First-principles data

Crystal & Space group & experimental value & Theory & Remark & Result \\
\hline
Cd2GeS4 & I-42m & - & r2SCAN+rVV10 & - & energy above the convex hull 6 meV atom⁻¹; E_coh 3.34 eV per atom; ρ 4.08 g/cm3 \\
Zn2CuF6 & P4_2/mnm, no. 136 & - & r2SCAN+U & - & energy above the convex hull 12 meV atom⁻¹; ρ 5.00 g/cm3 \\
UYRb2Se4 & P2/m, no. 10 & - & r2SCAN+rVV10 & - & energy above the convex hull 4 meV atom⁻¹; E_coh 4.68 eV per atom; ρ 5.42 g/cm3; heat of formation with spin-orbit effects included -1.810 eV per atom \\
ZnTlNaF6 & P-31c, no. 163 & - & r2SCAN meta-GGA & - & energy above the convex hull 34 meV atom⁻¹; E_coh 3.51 eV per atom; ρ 5.39 g/cm3; heat of formation with spin-orbit effects included -2.399 eV per atom \\
CdBa2P2 & Cmc2_1, no. 36 & - & r2SCAN+rVV10 & - & energy above the convex hull 0.0 meV atom⁻¹; E_coh 3.66 eV per atom; ρ 4.93 g/cm3 \\
Zn2Mg2CsP3 & P-4m2, no. 115 & - & r2SCAN meta-GGA & - & energy above the convex hull 6 meV atom⁻¹; E_coh 2.78 eV per atom; ρ 3.64 g/cm3 \\
Mo2CaO4 & Cmcm, no. 63 & - & r2SCAN+U & - & energy above the convex hull 31 meV atom⁻¹; ρ 5.85 g/cm3 \\
C2H5N3NaO4PS & P-1 & - & r2SCAN+rVV10 & - & energy above the convex hull 99 meV atom⁻¹; E_coh 4.51 eV per atom; ρ 1.95 g/cm3 \\
YPbNaO3 & P2_1/m, no. 11 & - & r2SCAN+rVV10 & - & energy above the convex hull 79 meV atom⁻¹; E_coh 5.26 eV per atom; ρ 6.48 g/cm3; heat of formation with spin-orbit effects included -2.370 eV per atom \\
Tl6PbBr8 & R-3 & - & r2SCAN+rVV10 & - & energy above the convex hull 36 meV atom⁻¹; E_coh 2.88 eV per atom; ρ 6.53 g/cm3; heat of formation with spin-orbit effects included -0.859 eV per atom \\
titanium(III) oxyfluoride (TiOF) & P2/m, no. 10 & TiOF (rutile, P42/mnm): density 4.22 g/cm³ (X-ray density, X-ray cell) & r2SCAN+U & - & energy above the convex hull 65 meV atom⁻¹; ρ 4.13 g/cm3 \\
C14H8Cu2N6O & C2/c, no. 15 & - & r2SCAN+rVV10 & - & energy above the convex hull 292 meV atom⁻¹; E_coh 5.30 eV per atom; ρ 2.04 g/cm3 \\
Fe5VP6O24 & P1, no. 1 & - & r2SCAN+U & - & energy above the convex hull 26 meV atom⁻¹; ρ 3.47 g/cm3 \\
ordered RbI0.375Br0.125Cl0.5 & R-3m, no. 166 & - & r2SCAN+rVV10 & - & energy above the convex hull 18 meV atom⁻¹; E_coh 3.12 eV per atom; ρ 3.30 g/cm3; heat of formation with spin-orbit effects included -2.007 eV per atom \\
MoTl3Cl7 & Cm, no. 8 & - & r2SCAN+U+rVV10 & - & energy above the convex hull 81 meV atom⁻¹; ρ 4.79 g/cm3; heat of formation with spin-orbit effects included -1.061 eV per atom \\
C22H14N2 & P-1, no. 2 & - & r2SCAN+rVV10 & - & energy above the convex hull 356 meV atom⁻¹; E_coh 5.36 eV per atom; ρ 1.28 g/cm3 \\
MnYO4 & I4_1/amd, no. 141 & - & r2SCAN+U & - & energy above the convex hull 133 meV atom⁻¹; ρ 4.40 g/cm3 \\
CaGaO2Br & C2/m & - & r2SCAN meta-GGA & - & energy above the convex hull 0.0 meV atom⁻¹; E_coh 4.81 eV per atom; ρ 4.32 g/cm3 \\
NpLiSe2 & R-3m, no. 166 & - & r2SCAN meta-GGA & - & energy above the convex hull 12 meV atom⁻¹; E_coh 4.50 eV per atom; ρ 6.75 g/cm3; heat of formation with spin-orbit effects included -1.702 eV per atom \\
InRb4Br5 & I4, no. 79 & - & r2SCAN+rVV10 & - & energy above the convex hull 21 meV atom⁻¹; E_coh 3.06 eV per atom; ρ 3.65 g/cm3 \\
OsLaN3 & P2_1/c, no. 14 & - & r2SCAN meta-GGA & - & energy above the convex hull 198 meV atom⁻¹; E_coh 5.79 eV per atom; ρ 7.38 g/cm3; heat of formation with spin-orbit effects included -0.509 eV per atom \\
InSnICl2 & P1 & - & r2SCAN+rVV10 & - & energy above the convex hull 81 meV atom⁻¹; E_coh 2.91 eV per atom; ρ 4.27 g/cm3; heat of formation with spin-orbit effects included -0.864 eV per atom \\
V2Cu3Tl3S8 & C2, no. 5 & - & r2SCAN meta-GGA & - & energy above the convex hull 0.0 meV atom⁻¹; E_coh 3.92 eV per atom; ρ 5.14 g/cm3; heat of formation with spin-orbit effects included -0.708 eV per atom \\
Ag2BaSiSeS3 & Cm, no. 8 & - & r2SCAN meta-GGA & - & energy above the convex hull 7 meV atom⁻¹; E_coh 4.01 eV per atom; ρ 4.84 g/cm3 \\
HfAgKSe2S & P2_1/m, no. 11 & - & r2SCAN+rVV10 & - & energy above the convex hull 30 meV atom⁻¹; E_coh 4.48 eV per atom; ρ 5.86 g/cm3; heat of formation with spin-orbit effects included -1.263 eV per atom \\
V(SO4)F & P-1 & - & r2SCAN+U & - & energy above the convex hull 0.0 meV atom⁻¹; ρ 3.24 g/cm3 \\
C10H17N7O2 & P-1, no. 2 & - & r2SCAN+rVV10 & - & energy above the convex hull 291 meV atom⁻¹; E_coh 4.42 eV per atom; ρ 1.42 g/cm3 \\
C17H15N2O2 & Cc, no. 9 & - & r2SCAN+rVV10 & - & energy above the convex hull 271 meV atom⁻¹; E_coh 5.07 eV per atom; ρ 1.46 g/cm3 \\
Cd5O6H2 & P-3m1, no. 164 & - & r2SCAN+rVV10 & - & energy above the convex hull 19 meV atom⁻¹; E_coh 3.43 eV per atom; ρ 7.17 g/cm3 \\
NdCaKCl6 & P-31c, no. 163 & - & r2SCAN+rVV10 & 4f levels left out & energy above the convex hull 60 meV atom⁻¹; ρ 2.56 g/cm3 \\
Fr2HfB2O6 & R-3m, no. 166 & - & r2SCAN meta-GGA & - & energy above the convex hull 0.0 meV atom⁻¹; ρ 6.12 g/cm3; heat of formation with spin-orbit effects included -2.772 eV per atom \\
CuRaO2 & Cmcm, no. 63 & - & r2SCAN+U & - & energy above the convex hull 0.0 meV atom⁻¹; ρ 7.55 g/cm3; heat of formation with spin-orbit effects included -1.801 eV per atom \\